## Hg-1223 (HgBa2Ca2Cu3O8)
PET-OMAD-S (machine-learned potential) results
unit cell volume: 233.5 Å³
number of formula units Z: 1

## ZnPd5As (P4/mmm)
AM05 results
unit cell volume: 105.6 Å³
number of formula units Z: 1
volume per atom: 15.09 Å³

## LaY3S6 (P21/m)
r²SCAN results
unit cell volume: 481.8 Å³
number of atoms in the cell: 20

## 3R-WS2 (R3m)
PET-OMat-S+D3(BJ) (machine-learned potential) results
unit cell volume (hexagonal axes, 9 atoms): 158.7 Å³
volume per atom: 17.63 Å³

## MnFe2Ni3 (P4/mmm)
MEAM (force field) results
unit cell volume (6 atoms): 69.38 Å³
volume per atom: 11.56 Å³

## MgGeO2 (Pmn21)
GGA-PBEsol results
unit cell volume (Z = 2): 124.9 Å³

## LiCd2GaS4 (I-4)
CHGNet 0.3.0 (machine-learned potential) results
unit cell volume (16 atoms): 372.3 Å³
volume per atom: 23.27 Å³

## ScTa2 (Fd-3m)
HSE results
unit cell volume (Z = 8): 495.4 Å³

## sulfoapatite Ba10(PO4)6S
r²SCAN results
unit cell volume (41 atoms): 700.3 Å³

## GaY3N4 (P-43m)
AM05 results
unit cell volume: 128.8 Å³
number of formula units Z: 1
volume per atom: 16.11 Å³

## InBi (indium bismuthide) (Fm-3m)
r²SCAN results
unit cell volume: 245.2 Å³
number of formula units Z: 4

## Na2Hg2TeSe (C2/m)
r²SCAN results
unit cell volume: 746.1 Å³
number of atoms in the cell: 24
volume per atom: 31.09 Å³

## LiHf2Al3 (R-3m)
r²SCAN results
unit cell volume (hexagonal axes): 307.1 Å³
number of formula units Z: 3

## ScLaBiAlO6 (R3)
SevenNet-l3i5 (machine-learned potential) results
unit cell volume (hexagonal axes, 30 atoms): 406.5 Å³

## K3HfZr2Te6 (Cm)
MACE-MPA-0 (machine-learned potential) results
unit cell volume: 771.5 Å³
number of formula units Z: 2

## ScTi2O3 (P-62m)
r2SCAN+rVV10 results
unit cell volume: 64.14 Å³
number of formula units Z: 1